Simulation summary

cubic ZrIrZnIn (space group F-43m), +1% uniaxial strain parallel to [110]
functional: DFT (PBEsol)
remark: without LO-TO splitting
highest Γ-point phonon frequency: 197 cm-1